DFT results

Ba2UO2(PO4)2 [#12] by r2SCAN meta-GGA => distance to the convex hull 6 meV per atom, cohesive energy E_c 6.08 eV/atom, density 5.19 g cm⁻³, formation energy E_f calculated with spin–orbit coupling (SOC) -3.111 eV/atom
BaYCrO4 [#62] by r²SCAN+U => distance to the convex hull 0.0 meV per atom, density 6.01 g cm⁻³
Cs2Pu2ZrS6 [#12] by r²SCAN+rVV10 => distance to the convex hull 19 meV per atom, cohesive energy E_c 4.97 eV/atom, density 5.11 g cm⁻³, formation energy E_f calculated with spin–orbit coupling (SOC) -1.923 eV/atom
LaOI [P4/nmm] by r²SCAN+rVV10 => distance to the convex hull 0.0 meV per atom, cohesive energy E_c 5.95 eV/atom, density 5.94 g cm⁻³, formation energy E_f calculated with spin–orbit coupling (SOC) -3.095 eV/atom